- ThB6 (Pm-3m): r2SCAN B0 204 GPa
- theta-CuAl2 (I4/mcm, No. 140), dilute Ag impurity: r2SCAN (remark: it replaces Cu) ΔH_sol at saturation 0.60 eV, ΔV 9.0 Å³ per solute atom, strongest solute–vacancy binding energy among neighboring sites 0.23 eV
- Cs3NaAu2As2 (Pm): r²SCAN+rVV10 effective mass of electrons 0.49 m₀
- orthorhombic Ba2GaSb2 (Ibam, No. 72): r²SCAN+rVV10 Bader volume averaged over Ba sites 30.8 Å³, Bader volume averaged over Ga sites 20.1 Å³, Bader volume averaged over Sb sites 49.7 Å³
- monoclinic InAl3GaSb5 (Cm, No. 8): r²SCANh median energy of optical transitions 4.154 eV
- tetragonal ordered GeTe0.8Se0.2 (I4/mmm, No. 139), holes: r²SCAN+SOC (remark: The undoped crystal's own electrons and holes change the coefficient by 10 μV/K or more up to 10¹⁸ per cm³ at 300 K, up to 10¹⁹ at 600 K and up to 10²⁰ at 900 K, and the second set's often at heavier doping and lower temperature too. Those values hang on the gap, and on giving electrons and holes the same relaxation time. r2SCAN usually makes a gap too narrow. HSE06 gives these bands a gap of 0.25 eV) Seebeck coefficient (1e+20 cm⁻³ doping, 300 K) 94 μV K⁻¹, Seebeck coefficient (1e+21 cm⁻³ doping, 300 K) 34 μV K⁻¹
- monoclinic Ge2SiS4 (P21/c, No. 14): r²SCAN+rVV10 B0 18 GPa
- cubic LiCu3MnSe4 (P-43m, No. 215): r2SCAN E_form -0.5 eV per atom
- monoclinic TiTaAl2C4(010) surface (C2/m, No. 12), 7.7 Å film: PBEsol vacuum work function 4.8 eV
- a-Si46N28B15C11 (2.865 g/cm3): r²SCAN+rVV10 (remark: a learned potential made the glass) phonon heat capacity Cv(500 K) in the harmonic approximation 0.999 kJ/(kg K), phonon heat capacity Cv(600 K) in the harmonic approximation 1.07 kJ/(kg K)
- orthorhombic La2Zn3Si (Fmmm, No. 69): r2SCAN elastic modulus c44 54.5 GPa, elastic modulus c55 36.5 GPa, elastic modulus c66 42.3 GPa
- La2NiPtSi4 (Amm2): r2SCAN zz component of the Ni electric-field-gradient tensor in its principal axis system -0.08 ×10²¹ V/m², unsigned quadrupole coupling constant (QCC) of Ni 0.329 MHz, highest ν_NQR(Ni) 0.165 MHz
- tetragonal W2Al (P4/nmm, No. 129): r2SCAN mean atomic volume 16 Å^3/atom
- monoclinic Tl3AtF2 (P21/m, No. 11): r²SCAN+rVV10 energy above the ground-state hull 3 meV atom⁻¹, ρ 8.59 g/cm³, E_form (SOC) -1.346 eV per atom
- rock salt LaP (Fm-3m, No. 225), conduction electrons: HSE06+SOC Seebeck coefficient (1e+18 cm⁻³ doping, 300 K) -165 μV K⁻¹, Seebeck coefficient (1e+19 cm⁻³ doping, 300 K) -188 μV K⁻¹, Seebeck coefficient (1e+20 cm⁻³ doping, 300 K) -65 μV K⁻¹
- TlYbSe2 (P63/mmc): AM05 theoretical band gap 0.0 eV